DFT results

formula & space group & system & method & remark & result \\
\hline
CoPSe & #14 & -1.2% (100) biaxial strain & PET-OMat-S (machine-learned potential) & - & strain energy 4.829 meV atom⁻¹; half-trace of the in-plane stress tensor (compression negative) -4.345 GPa \\
Pt-Ir-Ni-Al compound PtIrNi$_2$Al$_4$ & #38 & - & r²SCAN & - & mass density 9.879 g cm⁻³; mean nearest-neighbor separation 2.530 Å; a-axis lattice constant 2.939 Å; unit cell dimension b 5.890 Å; c-axis length 11.90 Å; Ir-site bond length averaged over the 8 nearest neighbours 2.582 Å \\
Li5PtO4 & P-1 & - & r²SCAN & - & distance between the nearest lithium and oxygen atoms 1.92 Å; distance between the nearest platinum and oxygen atoms 1.98 Å \\
La-Pt-Au compound La$_4$PtAu$_3$ & #25 & - & r²SCAN & - & hyperbolic spectral bandwidth Δ(ħω) 0.00 eV; average imaginary part of the interband relative permittivity (800–2500 nm) 31 \\
ordered Ba$_{0.75}$Ca$_{0.25}$Au & #123 & - & r²SCAN & metallic, and in good metals electrons carry most of the heat & bulk-to-shear modulus ratio 2.40; longitudinal wave speed c$_L$ 2.65 km/s; shear wave velocity 1.37 km/s; average elastic wave velocity v$_m$ 1.54 km/s; Debye temperature (Θ$_D$) 148 K; minimum lattice thermal conductivity 0.31 W/(m K) \\
LaTiNO$_2$ & #24 & +3% (001) biaxial strain & r²SCAN & - & a-axis lattice constant 5.784 Å; unit cell dimension b 5.800 Å; c-axis length 7.639 Å; mass density 6.033 g cm⁻³; mean nearest-neighbor separation 2.117 Å; min. N–1NN distance 1.972 Å \\
Na$_2$HfSi$_4$O$_{11}$ & #15 & - & r2SCAN shifted to the HSE06 gap & - & real part of the refractive index for E ∥ a at 589 nm 1.59; index of refraction at 589 nm for light polarized perpendicular to the ab-plane 1.61; refractive index n$_b$ at 589 nm 1.61 \\
barium lutetium iridium oxide Ba$_3$Lu$_2$IrO$_9$ & #164 & - & r²SCAN & - & effective mass of holes in the a–b plane 2.7 mₑ; c-axis hole effective mass 4.5 mₑ \\
RbGdW2O8 & C2/c & at 300 K & r²SCAN & - & phonon frequency at which cumulative κ$_{lat}$ reaches 50% of the total 52 cm-1; phonon frequency at which cumulative κ$_{lat}$ reaches 90% of the total 298 cm-1 \\
SrCaMgSbAs & #36 & - & r2SCAN+rVV10 & - & band gap pressure coefficient -29.6 meV/GPa; theoretical ∂E$_g$/∂(ln V) 1.20 eV; theoretical dE_g^dir/d ln V 2.88 eV; inverse volume compressibility 40.5 GPa \\
InGaAlSb$_2$As & #9 & - & PBEsol & - & heat of formation -0.16 eV atom⁻¹ \\
Ca3ScNi8 & R3m & - & r²SCAN & - & magnetic moment per atom 0.11 μB/atom \\